First-principles data

ZrTaNbN3 in C2/c was studied in CHGNet 0.3.0 (machine-learned potential), where its unit cell volume equals 271.7 Å³ and its number of atoms in the cell equals 24. MgGeN2 in P3m1 was studied in DFT (PBE), where its unit cell volume equals 49.24 Å³ and its number of formula units Z equals 1. Na2Pd3Se4 in Fddd was studied in DFT (PBEsol), where its unit cell volume (Z = 8) equals 1580 Å³. Within DFT (r2SCAN), Ba2PdPt3Ge4 in P-4m2 is found to have a unit cell volume (10 atoms) of 209.0 Å³. Within DFT (PBE), CoAg in P-6m2 is found to have a unit cell volume (Z = 1) of 29.32 Å³. ZnAl2Te4 in I-4 was studied in r2SCAN+rVV10, where its unit cell volume equals 425.7 Å³ and its number of atoms in the cell equals 14. Sn4Si in R-3m was studied in DFT (PBEsol), where its unit cell volume (hexagonal axes) equals 949.4 Å³ and its number of formula units Z equals 6. Within AM05, NpP in Fm-3m is found to have a unit cell volume of 165.6 Å³ and a number of formula units Z of 4.